DFT results

compound  symmetry  theory  HSE06 hole complexity factor  HSE06 hole effective mass along the lightest direction [m_e]  largest principal hole effective mass (HSE06) [m_e]  minimum vertical separation between the two highest valence bands near the VBM (HSE06) [eV]  assured valence-band Fermi surface complexity factor N_v*K* from HSE06  assured m*_DOS,h (HSE06) [m_e]
SrMg2As2  P-3m1  HSE06 hybrid DFT  1.8  0.58  0.59  0.00  1.8  0.85